{"compound": "VPdPt", "space_group": "Pmmm", "method": "DFT-r2SCAN", "unit cell volume [Å³]": 85.45, "number of formula units Z": 2, "volume per atom [Å³]": 14.24}
{"compound": "CuAu-type LiBi", "method": "DFT-r2SCAN", "unit cell volume (Z = 1) [Å³]": 48.05, "volume per atom [Å³]": 24.02}
{"compound": "V3Mn2Pd", "space_group": "P4/mmm", "method": "DFT-PBEsol", "cell volume (6 atoms) [Å³]": 73.71}
{"compound": "CaCoIn₅", "space_group": "P4/mmm", "method": "DFT-r2SCAN", "unit-cell volume (Z = 1) [Å³]": 158.0}
{"compound": "Ta₃S₂", "space_group": "Aem2", "method": "r²SCAN+rVV10", "cell volume [Å³]": 724.8, "number of atoms in the cell": 40, "volume per atom [Å³]": 18.12}
{"compound": "BaCdAgGe₂", "space_group": "I4̄m2", "method": "r²SCAN+D3(BJ)", "unit-cell volume (Z = 2) [Å³]": 234.4, "volume per atom [Å³]": 23.44}
{"compound": "MgZn₃Cl₈", "space_group": "P1", "method": "SevenNet-l3i5 (machine-learned potential)", "conventional cell volume [Å³]": 366.8, "number of formula units Z": 1}
{"compound": "Rb₂LiIrCl₆", "space_group": "I4/m", "method": "DFT-PBEsol", "volume of the unit cell [Å³]": 472.0, "number of atoms in the cell": 20, "volume per atom [Å³]": 23.60}
{"compound": "fluorite cadmium fluoride", "method": "DFT-r2SCAN", "unit-cell volume (Z = 4) [Å³]": 157.8, "volume per atom [Å³]": 13.15}
{"compound": "chalcopyrite CuBS₂", "method": "MACE-MPA-0 (machine-learned potential)", "cell volume V (16 atoms) [Å³]": 228.9}
{"compound": "rocksalt scandium monoselenide", "space_group": "Fm3̄m", "method": "RPBE", "cell volume [Å³]": 169.8, "number of atoms in the cell": 8}
{"compound": "AlCoB", "space_group": "P4/nmm", "method": "DFT (LDA)", "unit-cell volume (6 atoms) [Å³]": 58.95, "volume per atom [Å³]": 9.825}
{"compound": "CaAgPb", "space_group": "Pnma", "method": "DFT-r2SCAN", "unit cell volume (12 atoms) [Å³]": 310.3}
{"compound": "MgBeIn₂Te₅", "space_group": "P1", "method": "DFT-r2SCAN", "conventional cell volume (Z = 1) [Å³]": 296.7}
{"compound": "HfCo₂B₂", "space_group": "I4/mmm", "method": "PET-OMat-S (machine-learned potential)", "unit cell volume (Z = 2) [Å³]": 101.5}
{"compound": "WMoGe₄", "space_group": "Cmmm", "method": "DFT-r2SCAN", "cell volume V [Å³]": 180.6, "number of atoms in the cell": 12}
{"compound": "Co3CuSe4S4", "space_group": "C2/m", "method": "rVV10", "unit-cell volume [Å³]": 423.6, "number of formula units Z": 2}
{"compound": "CoAu7", "space_group": "Fm-3m", "method": "EAM (force field)", "remark": "not the ground state", "volume of the conventional unit cell [Å³]": 520.0, "number of atoms in the cell": 32}
{"compound": "ScPt₄", "space_group": "Imma", "method": "DFT-r2SCAN", "volume of the conventional unit cell [Å³]": 320.0, "number of formula units Z": 4}
{"compound": "Ta₁₂VO₃₃", "space_group": "C2", "method": "DFT-r2SCAN", "volume of the conventional unit cell [Å³]": 1262, "number of atoms in the cell": 92}
{"compound": "C3H3BrN2O3", "space_group": "P21/m", "method": "r²SCAN+D3(BJ)", "volume of the conventional unit cell [Å³]": 281.9, "number of formula units Z": 2}
{"compound": "Zr₅Ni₂", "space_group": "C2/c", "method": "DFT-PBEsol", "volume of the unit cell [Å³]": 535.6, "number of atoms in the cell": 28, "volume per atom [Å³]": 19.13}
{"compound": "YAl2", "space_group": "Fd-3m", "method": "DFT-PBE", "unit cell volume [Å³]": 488.5, "number of atoms in the cell": 24, "volume per atom [Å³]": 20.36}
{"compound": "Ca7Pt2Ag2", "space_group": "Imm2", "method": "DFT-r2SCAN", "unit cell volume [Å³]": 616.0, "number of atoms in the cell": 22}